lapieite (CuNiSbS$_3$) by r2SCAN meta-GGA => longitudinal e$_{max}$ 0.05 C/m2, largest longitudinal piezoelectric charge coefficient 1.4 pC/N, maximum shear piezoelectric coefficient d 8.4 pC/N, hydrostatic piezoelectric strain coefficient (magnitude) 0.0 pC/N, maximum longitudinal piezoelectric voltage coefficient 5.9 mV m/N, highest electromechanical coupling constant K² (thickness mode) 0.0 %